Simulation summary

| Crystal | Space group | Theory | Result |
|---|---|---|---|
| rhombohedral B22P3S4 | #166 | DFT (r2SCAN) | unit cell volume (hexagonal axes) 1818 Å³; number of atoms in the cell 174 |
| hexagonal TaPd2Al | #194 | DFT (PBEsol) | cell volume V (Z = 2) 126.1 Å³ |
| orthorhombic Dy2FeRh2Sn5 | #36 | DFT (PBE) | cell volume V (Z = 4) 848.8 Å³ |
| cubic Mg2NbIr | #216 | DFT (r2SCAN) | unit cell volume (Z = 4) 261.8 Å³ |
| monoclinic KLaNb2O6 | #12 | DFT (PBEsol) | unit cell volume (Z = 2) 354.2 Å³ |
| hexagonal Sc2TiB6 | #191 | DFT (r2SCAN) | cell volume V (Z = 1) 85.54 Å³; volume per atom 9.504 Å³ |
| cubic Sc6Nb2C7 | #225 | DFT (r2SCAN) | unit-cell volume 774.6 Å³; number of formula units Z 4 |
| tetragonal Co2NiPtGe2Si2 | #107 | MACE-MPA-0 (machine-learned potential) | cell volume (Z = 4) 419.0 Å³ |